crystal, space group, case, functional, linear specific heat coefficient γ [mJ/(mol K²)]
Ti4CoNi3, Fmm2, same cell size and shape as Mn4CoNi3, PBEsol+DMFT, 20.336